{"compound": "amorphous Sn0.6Nb0.4O1.34N0.57 on Si", "method": "dielectric-dependent PBE0", "remark": "a learned potential made the glass; this method failed its lab check", "calculated insulator band gap [eV]": 2.964}
{"compound": "film of a-Ho2Si2O7 on silicon", "method": "dielectric-dependent PBE0", "remark": "a learned potential made the glass; this method failed its lab check; 4f levels left out", "calculated insulator band gap [eV]": 7.300}
{"compound": "amorphous Si0.6Y0.4O1.8 on 3C-SiC", "method": "dielectric-dependent PBE0", "remark": "a learned potential made the glass; this method failed its lab check", "calculated insulator band gap [eV]": 7.608}
{"compound": "film of a-Y0.6Zn0.4O1.3 on indium arsenide", "method": "dielectric-dependent PBE0", "remark": "a learned potential made the glass; this method failed its lab check", "calculated insulator band gap [eV]": 4.768}
{"compound": "film of a-Y0.6B0.4O1.29N0.14 on 4H-SiC", "method": "dielectric-dependent PBE0", "remark": "a learned potential made the glass", "calculated insulator band gap [eV]": 6.000}
{"compound": "film of a-Zr0.8Hf0.2O2 on gallium nitride", "method": "dielectric-dependent PBE0", "remark": "a learned potential made the glass", "calculated insulator band gap [eV]": 5.525}
{"compound": "film of a-Ti0.7Al0.3O1.13N0.48 on gallium nitride", "method": "dielectric-dependent PBE0", "remark": "a learned potential made the glass", "calculated insulator band gap [eV]": 3.465}
{"compound": "film of a-Mg0.7Sc0.3O1.15 on single-layer tungsten diselenide", "method": "dielectric-dependent PBE0", "remark": "a learned potential made the glass; this method failed its lab check", "calculated insulator band gap [eV]": 5.808}
{"compound": "amorphous Zr0.8Hf0.2O2 on Ga2AsSb", "method": "dielectric-dependent PBE0", "remark": "a learned potential made the glass; this method failed its lab check", "calculated insulator band gap [eV]": 5.525}
{"compound": "film of a-Hf0.6Ba0.4O1.6 on 4H-SiC", "method": "dielectric-dependent PBE0", "remark": "a learned potential made the glass", "calculated insulator band gap [eV]": 5.58}
{"compound": "film of a-Si0.8Ti0.2O1.71N0.19 on 4H-SiC", "method": "dielectric-dependent PBE0", "remark": "a learned potential made the glass", "calculated insulator band gap [eV]": 6.875}
{"compound": "film of a-Ta0.6Sc0.4O2.1 on 4H-SiC", "method": "dielectric-dependent PBE0", "remark": "a learned potential made the glass", "calculated insulator band gap [eV]": 5.886}
{"compound": "film of a-Zn0.6Ta0.4O1.6 on gallium nitride", "method": "dielectric-dependent PBE0", "remark": "a learned potential made the glass", "calculated insulator band gap [eV]": 5.231}
{"compound": "film of a-Si0.7Al0.3O1.59N0.18 on 4H-SiC", "method": "dielectric-dependent PBE0", "remark": "a learned potential made the glass", "calculated insulator band gap [eV]": 8.084}
{"compound": "film of a-B0.6Si0.4O1.7 on gallium nitride", "method": "dielectric-dependent PBE0", "remark": "a learned potential made the glass", "calculated insulator band gap [eV]": 10.489}